Sr3Hf2SnO9 in P4/mmm was studied in PET-MAD-S 1.6+D3(BJ) (machine-learned potential), where its conventional cell volume (15 atoms) equals 204.9 Å³ and its volume per atom equals 13.66 Å³.

Within PET-MAD-S 1.6 (machine-learned potential), Hf3ScN4 in Pm-3m is found to have a conventional cell volume of 92.36 Å³ and a number of atoms in the cell of 8.

LaPd2GeSi in I4mm was studied in r²SCAN, where its conventional cell volume (10 atoms) equals 188.7 Å³.

BaAgP in I4_1md was studied in r2SCAN+rVV10, where its conventional cell volume (Z = 4) equals 308.0 Å³.

Within r²SCAN, wurtzite indium nitride in P6_3mc is found to have a conventional cell volume of 62.58 Å³ and a number of atoms in the cell of 4.

Within r2SCAN+rVV10, LaYTe3 in Pnma is found to have a conventional cell volume (Z = 4) of 640.8 Å³ and a volume per atom of 32.04 Å³.

Within PET-MAD-S 1.6 (machine-learned potential), BaHgZn2 in R3m is found to have a conventional cell volume (hexagonal axes, 12 atoms) of 320.3 Å³.

TaRhAl2 in P4/mmm was studied in r²SCAN, where its conventional cell volume equals 59.36 Å³ and its number of formula units Z equals 1.

NaLaS2 (sodium lanthanum sulfide) in C2/m was studied in r²SCAN, where its conventional cell volume (Z = 10) equals 1015 Å³ and its volume per atom equals 25.38 Å³.

Within GGA-PBEsol, Sc2SiSe in R-3m is found to have a conventional cell volume (hexagonal axes) of 237.2 Å³, a number of formula units Z of 3 and a volume per atom of 19.76 Å³.

PtNiGeSi in P4mm was studied in r²SCAN, where its conventional cell volume equals 55.60 Å³ and its number of atoms in the cell equals 4.

Within GGA-PBEsol, Ge2TiSnO6 in Fm-3m is found to have a conventional cell volume (40 atoms) of 483.9 Å³.

Within r²SCAN, CsAuSn15Te15 in P1 is found to have a conventional cell volume of 1074 Å³ and a number of atoms in the cell of 32.

Pt2RhCu3 in P4/mmm was studied in GGA-PBEsol, where its conventional cell volume equals 78.33 Å³, its number of formula units Z equals 1 and its volume per atom equals 13.05 Å³.

Within DFT-LDA, GdN in Fm-3m is found to have a conventional cell volume of 116.3 Å³ and a number of formula units Z of 4.

Within r²SCAN, BaO4 in C2/c is found to have a conventional cell volume of 280.9 Å³ and a number of atoms in the cell of 20.